{"formula": "RbNa2VO4", "sg": "I-42m", "xc": "PET-MAD-S 1.6 (machine-learned potential)", "wavenumber of the lowest-lying optical phonon at the Brillouin zone centre (negative if imaginary) [cm-1]": 112.5}
{"formula": "Au6GaGe2", "sg": "C2/m", "xc": "r²SCAN", "D(EF) with spin-orbit interaction [per eV per atom]": 0.38}
{"formula": "Zr6In2Al", "sg": "P-62m", "xc": "r²SCAN", "bare plasma frequency ωpl [eV]": 3.59, "Fermi-surface rms average of vF [×10⁵ m/s]": 3.45, "λ × ρ0 [×10⁻¹⁶ Ω m²]": 13.9, "smallest intraband plasma frequency [eV]": 1.66, "largest principal plasma frequency [eV]": 5.76, "best-axis ρλ [×10⁻¹⁶ Ω m²]": 5.71}
{"formula": "Ca2PdAu3Cd2", "sg": "P3m1", "xc": "MACE-MPA-0 (machine-learned potential)", "elastic constant C44 [GPa]": 20.27, "Voigt-Reuss-Hill Poisson ratio ν_VRH": 0.338, "vL (polycrystal) [km/s]": 3.073, "polycrystalline shear wave velocity [km/s]": 1.518, "Debye temperature from elastic wave velocities [K]": 180.2}